## WC-type HfS in P-6m2, hexagonal, interstitial He
r2SCAN results
change in total magnetic moment of the cell on adding one He atom: 0.00 Bohr magnetons